AuIn2 (space group Pnma), under biaxial strain of -1% in the (010) plane / DFT (r2SCAN) / d_max from In to its first coordination shell 3.574 angstrom / strain component in the direction normal to (010) 1.294 %
CeLi2In (space group P4/mmm), +3% shear strain between [001] and [100] / DFT (r2SCAN) / d_max from In to its first coordination shell 3.029 angstrom